First-principles data

[r2SCAN+rVV10] monoclinic TeSe₅ [C2], 300 K: v_median of heat carriers along the axis of smallest κ = 0.99 km/s, median relaxation time of heat-carrying phonons along the lowest-κ direction = 7.9 ps
[r²SCAN] orthorhombic AgPdAuO₄ [Imma]: number of 2p electrons per oxygen atom in filled states = 4.9, VBM-referenced center of mass of the occupied O 2p partial DOS = -4.27 eV
[r2SCAN+U] tetragonal CaMg₃₀MnO₃₂ [P4/mmm]: ΔE_hull = 21 meV atom⁻¹, calculated density = 3.64 g/cm^3
[r2SCAN+rVV10, with independent particles] orthorhombic NiIn₄Sn₄ [Cmmm]: film k at 365 nm = 3.87, film refractive index at 365 nm = 1.16
[r²SCAN] monoclinic K₂Mg₂TeO₆ [C2/m]: ΔE_hull = 0.0 meV atom⁻¹, cohesive energy per atom = 4.33 eV/atom, calculated density = 3.83 g/cm^3, formation energy with SOC = -2.098 eV/atom
[PBEsol+SOC] diamond cubic elemental silicon, substitutional Mo dopant, 1 out of 54: net magnetic moment of the simulation cell (spin only) = 1.985 μ_B, largest local spin magnetic moment μ_spin = 1.412 μ_B, maximum absolute site-resolved orbital moment m_orb = 0.002 μ_B
[r²SCAN] scheelite holmium vanadate: calculated density = 6.68 g/cm^3, formation energy ΔEcp relative to the most competing phases = 22 meV atom⁻¹
[r2SCAN+U] trigonal CsMgUBr₆ [P3̄1c]: net magnetic moment μ = 0.3 μB/atom
[r²SCAN] tetragonal CaY₄PtAu₉ [I4mm]: calculated E_gap = 0.0 eV
[r2SCAN+U+rVV10] triclinic WTeCl₉ [P1̄]: average Bader volume per W atom = 11.7 Å^3, average Bader volume per Te atom = 19.0 Å^3, average Bader volume per Cl atom = 29.3 Å^3
[r²SCAN] orthorhombic Ti₂Se [Pnnm], selenium 3d core state, reference: 2H-NbSe2, in space group 194: binding energy relative to the Fermi level = 55.39 eV, binding energy shift ΔEB = 2.29 eV, ΔBE (initial-state contribution) = 2.05 eV, final-state relaxation component of ΔBE = 0.25 eV
[r2SCAN+rVV10] P4/mbm Mo₃B₂(201) on a Fm3̄m MgO(100) substrate (remark: this method failed a lab check: work of separation): ideal work of separation (W_sep) = 0.85 J/m2